First-principles data

Within r²SCAN, orthorhombic Ti-Ta-Pt compound Ti2TaPt5 in Ibam is found to have an energy above the ground-state hull of 28 meV/atom, a cohesion energy of 6.63 eV per atom, a DOS at E_F of 0.44 per eV per atom, a bare Sommerfeld coefficient of 8.24 mJ/(mol K²), a ρ of 16.54 g/cm^3 and a formation energy E_f calculated with spin–orbit coupling (SOC) of -0.905 eV per atom.
Within PBEsol+DMFT, hcp chromium (Cr) is found to have a coefficient of the T-linear term in the electronic heat capacity of 4.690 mJ/(mol K²). Experimentally, Cr (bcc, Im-3m) has a Sommerfeld coefficient of 1.4 mJ/(mol K²).
hexagonal Sc3Cu3GeSi2 in P-62m was studied in r²SCAN, where its energy above the ground-state hull equals 11 meV/atom, its cohesion energy equals 4.80 eV per atom, its DOS at E_F equals 0.17 per eV per atom, its bare Sommerfeld coefficient equals 3.51 mJ/(mol K²) and its ρ equals 5.34 g/cm^3.
rhombohedral yttrium selenide Y4Se3 in R-3m was studied in r²SCAN+rVV10, where its energy above the ground-state hull equals 22 meV/atom, its cohesion energy equals 5.37 eV per atom, its DOS at E_F equals 0.43 per eV per atom, its bare Sommerfeld coefficient equals 7.00 mJ/(mol K²) and its ρ equals 5.51 g/cm^3.
Within r²SCAN, IrAuZn2 in Cmmm is found to have an energy above the ground-state hull of 3 meV/atom, a cohesion energy of 3.62 eV per atom, a DOS at E_F of 0.21 per eV per atom, a bare Sommerfeld coefficient of 2.00 mJ/(mol K²), a ρ of 14.94 g/cm^3 and a formation energy E_f calculated with spin–orbit coupling (SOC) of -0.239 eV per atom.
orthorhombic Co-Rh compound CoRh in Pnma was studied in PBEsol+DMFT, where its coefficient of the T-linear term in the electronic heat capacity equals 18.594 mJ/(mol K²).
rhombohedral platinum copper germanide Pt2Cu2Ge in R-3m was studied in r²SCAN, where its energy above the ground-state hull equals 51 meV/atom, its cohesion energy equals 4.85 eV per atom, its DOS at E_F equals 0.19 per eV per atom, its bare Sommerfeld coefficient equals 2.30 mJ/(mol K²), its ρ equals 14.27 g/cm^3 and its formation energy E_f calculated with spin–orbit coupling (SOC) equals -0.220 eV per atom.
Within r²SCAN, tetragonal Cs-Pb compound CsPb in I41/acd is found to have a phonon entropy S_ph(50 K) of 40.8 J/(mol K), a phonon entropy S_ph(100 K) of 71.4 J/(mol K), a phonon entropy S_ph(200 K) of 104.8 J/(mol K), a phonon entropy S_ph(298 K) of 124.6 J/(mol K), a phonon entropy S_ph(600 K) of 159.4 J/(mol K) and a phonon entropy S_ph(1000 K) of 184.8 J/(mol K).
monoclinic Rh-Pt-Zn compound Rh2Pt6Zn in C2/m was studied in r²SCAN, where its energy above the ground-state hull equals 37 meV/atom, its cohesion energy equals 5.31 eV per atom, its DOS at E_F equals 1.09 per eV per atom, its bare Sommerfeld coefficient equals 23.13 mJ/(mol K²), its ρ equals 18.01 g/cm^3 and its formation energy E_f calculated with spin–orbit coupling (SOC) equals -0.143 eV per atom.
rhombohedral Sr-Pt-Ga compound SrPt6Ga12 in R-3m was studied in r²SCAN, where its energy above the ground-state hull equals 55 meV/atom, its cohesion energy equals 4.31 eV per atom, its DOS at E_F equals 0.16 per eV per atom, its bare Sommerfeld coefficient equals 7.4 mJ/(mol K²), its ρ equals 10.61 g/cm^3 and its formation energy E_f calculated with spin–orbit coupling (SOC) equals -0.612 eV per atom.
cubic Nb-In-Bi compound Nb6InBi in Pm-3 was studied in r²SCAN, where its energy above the ground-state hull equals 22 meV/atom, its cohesion energy equals 5.45 eV per atom, its DOS at E_F equals 1.42 per eV per atom, its bare Sommerfeld coefficient equals 26.80 mJ/(mol K²), its ρ equals 9.64 g/cm^3 and its formation energy E_f calculated with spin–orbit coupling (SOC) equals -0.028 eV per atom.
orthorhombic Sc-Pt-In compound Sc6Pt2In in Immm was studied in r²SCAN, where its energy above the ground-state hull equals 58 meV/atom, its cohesion energy equals 5.02 eV per atom, its DOS at E_F equals 0.81 per eV per atom, its bare Sommerfeld coefficient equals 17.19 mJ/(mol K²), its ρ equals 6.55 g/cm^3 and its formation energy E_f calculated with spin–orbit coupling (SOC) equals -0.805 eV per atom.
Ti3Cu3S8 in R-3m was studied in PBEsol+DMFT, where its coefficient of the T-linear term in the electronic heat capacity equals 12.95 mJ/(mol K²).
Within r²SCAN, cubic Ga8As7N in F-43m is found to have an energy above the ground-state hull of 135 meV/atom, a cohesion energy of 3.32 eV per atom, a DOS at E_F of 0.06 per eV per atom, a bare Sommerfeld coefficient of 2.2 mJ/(mol K²) and a ρ of 5.39 g/cm^3.
Within r²SCAN, orthorhombic chromium silicide Cr5Si in Cmmm is found to have an energy above the ground-state hull of 44 meV/atom, a cohesion energy of 3.75 eV per atom, a DOS at E_F of 0.78 per eV per atom, a bare Sommerfeld coefficient of 11.04 mJ/(mol K²) and a ρ of 6.50 g/cm^3.
Within r²SCAN+rVV10, monoclinic La6SiAs2S3 in C2/m is found to have an energy above the ground-state hull of 16 meV/atom, a cohesion energy of 5.79 eV per atom, a DOS at E_F of 0.32 per eV per atom, a bare Sommerfeld coefficient of 9.1 mJ/(mol K²) and a ρ of 5.55 g/cm^3.
tetragonal lanthanum palladium germanide LaPd2Ge2 in I4/mmm was studied in r²SCAN, where its heat capacity C_v at 50 K equals 54.0 J/(mol K), its heat capacity C_v at 100 K equals 94.0 J/(mol K), its heat capacity C_v at 200 K equals 115.5 J/(mol K), its heat capacity C_v at 298 K equals 120.5 J/(mol K), its heat capacity C_v at 600 K equals 123.5 J/(mol K) and its heat capacity C_v at 1000 K equals 124.5 J/(mol K).
Within r²SCAN, BaMgAu2Zn in I-4m2 is found to have an energy above the ground-state hull of 21 meV/atom, a cohesion energy of 3.01 eV per atom, a DOS at E_F of 0.40 per eV per atom, a bare Sommerfeld coefficient of 4.70 mJ/(mol K²), a ρ of 8.63 g/cm^3 and a formation energy E_f calculated with spin–orbit coupling (SOC) of -0.610 eV per atom.
hexagonal Hf-Zn-In compound HfZnIn in P63/mmc was studied in r²SCAN, where its energy above the ground-state hull equals 50 meV/atom, its cohesion energy equals 3.63 eV per atom, its DOS at E_F equals 0.31 per eV per atom, its bare Sommerfeld coefficient equals 2.19 mJ/(mol K²), its ρ equals 10.47 g/cm^3 and its formation energy E_f calculated with spin–orbit coupling (SOC) equals -0.223 eV per atom.
hexagonal lutetium cobalt germanide LuCo6Ge6 in P6/mmm was studied in r²SCAN, where its energy above the ground-state hull equals 54 meV/atom, its cohesion energy equals 4.51 eV per atom, its DOS at E_F equals 0.24 per eV per atom, its bare Sommerfeld coefficient equals 7.4 mJ/(mol K²) and its ρ equals 9.39 g/cm^3.
Within PBEsol+DMFT at 600 K with a fixed double counting, Ti8Fe16AlSi7 in Fm-3m (double counting: fixed, bands: pbesol, kelvin: 600) is found to have a magnetic-ion PDOS normalized to the total DOS at the poorer DMFT gap edge (0 when the gap is absent or determined by a wide band) of 0.00 % and an electronic heat capacity coefficient by DMFT of 35 mJ/(mol K²).
trigonal barium silver antimonide BaAg3Sb2 in P-3m1 was studied in r²SCAN+rVV10, where its energy above the ground-state hull equals 89 meV/atom, its cohesion energy equals 3.28 eV per atom, its DOS at E_F equals 0.51 per eV per atom, its bare Sommerfeld coefficient equals 7.20 mJ/(mol K²), its ρ equals 7.62 g/cm^3 and its formation energy E_f calculated with spin–orbit coupling (SOC) equals -0.399 eV per atom.
Within r²SCAN+rVV10, rhombohedral SbAsTeSe2 in R3m is found to have a heat capacity C_v at 50 K of 62.5 J/(mol K), a heat capacity C_v at 100 K of 101.0 J/(mol K), a heat capacity C_v at 200 K of 118.0 J/(mol K), a heat capacity C_v at 298 K of 121.5 J/(mol K), a heat capacity C_v at 600 K of 124.0 J/(mol K) and a heat capacity C_v at 1000 K of 124.5 J/(mol K).
Within PBEsol+DMFT, anti-CdI2-type dititanium oxide (Ti2O) in P-3m1 (under +6.75% shear between [0001] and [1-100]) is found to have a coefficient of the T-linear term in the electronic heat capacity of 3.111 mJ/(mol K²).
Within r²SCAN, LaNiRhGaP in P4/nmm is found to have an energy above the ground-state hull of 74 meV/atom, a cohesion energy of 5.03 eV per atom, a DOS at E_F of 0.78 per eV per atom, a bare Sommerfeld coefficient of 9.15 mJ/(mol K²) and a ρ of 7.83 g/cm^3.
Within r²SCAN, orthorhombic calcium magnesium selenide Ca2MgSe3 in Immm is found to have a phonon entropy S_ph(50 K) of 20.4 J/(mol K), a phonon entropy S_ph(100 K) of 72.0 J/(mol K), a phonon entropy S_ph(200 K) of 155.4 J/(mol K), a phonon entropy S_ph(298 K) of 210.6 J/(mol K), a phonon entropy S_ph(600 K) of 312.6 J/(mol K) and a phonon entropy S_ph(1000 K) of 388.2 J/(mol K).
monoclinic Y-Co-Ni-Sn compound YCo3NiSn in P2/m was studied in PBEsol+DMFT, where its coefficient of the T-linear term in the electronic heat capacity equals 65.64 mJ/(mol K²).
amorphous C64Si36 at 2.861 g/cm³ was studied in r²SCAN+rVV10 (remark: a learned potential made the glass), where its vibrational entropy S_vib at 300 K equals 1.087 k_B per atom and its zero-point energy equals 118 meV/atom.
trigonal manganese tin iodide MnSn2I6 in P-31m was studied in r²SCAN+U+rVV10, where its phonon entropy S_ph(50 K) equals 116.1 J/(mol K), its phonon entropy S_ph(100 K) equals 239.4 J/(mol K), its phonon entropy S_ph(200 K) equals 385.2 J/(mol K), its phonon entropy S_ph(298 K) equals 473.4 J/(mol K), its phonon entropy S_ph(600 K) equals 629.1 J/(mol K) and its phonon entropy S_ph(1000 K) equals 743.4 J/(mol K).
Within r²SCAN, cubic strontium aluminum fluoride SrAlF6 in Fm-3m is found to have an energy above the ground-state hull of 168 meV/atom, a cohesion energy of 4.72 eV per atom, a DOS at E_F of 1.35 per eV per atom, a bare Sommerfeld coefficient of 25.52 mJ/(mol K²) and a ρ of 2.55 g/cm^3.
rhombohedral potassium lead plutonium selenide K3PbPu3Se8 in R-3m was studied in r²SCAN+rVV10, where its energy above the ground-state hull equals 36 meV/atom, its cohesion energy equals 4.10 eV per atom, its DOS at E_F equals 0.59 per eV per atom, its bare Sommerfeld coefficient equals 20.7 mJ/(mol K²), its ρ equals 6.01 g/cm^3 and its formation energy E_f calculated with spin–orbit coupling (SOC) equals -1.521 eV per atom.
Within r²SCAN, cubic cesium rubidium zinc fluoride Cs2RbZnF6 in Fm-3m is found to have an energy above the ground-state hull of 0.0 meV/atom, a cohesion energy of 3.51 eV per atom, a DOS at E_F of 0.65 per eV per atom, a bare Sommerfeld coefficient of 15.3 mJ/(mol K²) and a ρ of 4.58 g/cm^3.